Computed values

ZrTi3C4 (space group Pm-3m); PBEsol; unit cell volume: 85.42 Å³; number of atoms in the cell: 8; volume per atom: 10.68 Å³
PtHf2MoO6 (space group Cmmm); r2SCAN; unit cell volume (Z = 2): 251.0 Å³; volume per atom: 12.55 Å³
AlTi$_3$Si$_2$ (space group P6$_3$/mmc, no. 194); PBE; unit cell volume: 208.0 Å³; number of atoms in the cell: 12; volume per atom: 17.33 Å³
ordered HfS$_{1.5}$Se$_{0.5}$ (space group Pm, no. 6); rVV10; unit cell volume: 141.3 Å³; number of atoms in the cell: 6
Bi$_4$O$_6$S$_4$ (space group P$\bar{1}$, no. 2); r2SCAN+rVV10; unit cell volume (28 atoms): 567.8 Å³; volume per atom: 20.28 Å³
AlGa$_2$P$_2$N (space group Imm2, no. 44); BEEF-vdW; unit cell volume: 205.9 Å³; number of formula units Z: 2; volume per atom: 17.15 Å³
CaCl2-type VO2 (space group Pnnm); PBE; unit cell volume (6 atoms): 59.85 Å³
CaMgTa4O10 (space group Amm2); HSE06; unit cell volume (32 atoms): 478.2 Å³
As$_2$Ga$_2$S$_3$Te$_3$ (space group R3m, no. 160); rev-vdW-DF2; unit cell volume (hexagonal axes): 701.7 Å³; number of formula units Z: 3
HgZnCd$_4$Te$_6$ (space group Pm, no. 6); PBEsol; unit cell volume (Z = 1): 399.4 Å³
ZrAgZn2 (space group Fm-3m); r2SCAN+SOC; unit cell volume (16 atoms): 265.2 Å³
Ag$_2$GeSe$_2$Te (space group Imm2, no. 44); r2SCAN; unit cell volume (12 atoms): 331.7 Å³; volume per atom: 27.64 Å³
GaPd$_2$Al (space group Cmcm, no. 63); SG4; unit cell volume: 227.0 Å³; number of formula units Z: 4
ReBr4 (space group C2/m); r2SCAN+rVV10; unit cell volume: 534.6 Å³; number of atoms in the cell: 20; volume per atom: 26.73 Å³
GaInSrO$_4$ (space group Imma, no. 74); PBEsol; unit cell volume (Z = 4): 386.5 Å³; volume per atom: 13.80 Å³
Ir$_2$FeV (space group Pmmm, no. 47); AM05; unit cell volume: 51.73 Å³; number of formula units Z: 1
Sc$_3$HoLi$_4$Se$_8$ (space group R$\bar{3}$m, no. 166); r2SCAN; unit cell volume (hexagonal axes, Z = 3): 1018 Å³
La$_2$PBr$_2$ (space group C2/m, no. 12); HSE06+D3(BJ); unit cell volume: 299.0 Å³; number of atoms in the cell: 10
SnMn$_2$Se$_4$ (space group Cmmm, no. 65); HSE06; unit cell volume: 328.3 Å³; number of formula units Z: 2
InBS3 (space group P61); r2SCAN+rVV10; unit cell volume: 623.1 Å³; number of formula units Z: 6
cubic LuH$_2$; rMS-RPBEl; unit cell volume: 125.7 Å³; number of atoms in the cell: 12; volume per atom: 10.48 Å³
NaGe6 (space group Cmcm); HSE06; unit cell volume: 626.1 Å³; number of formula units Z: 4; volume per atom: 22.36 Å³
CuAuRb$_2$Te$_2$ (space group C2/m, no. 12); SOGGA11; unit cell volume: 585.8 Å³; number of atoms in the cell: 12
VCu$_2$RbS$_4$ (space group Ama2, no. 40); AM05; unit cell volume (32 atoms): 735.7 Å³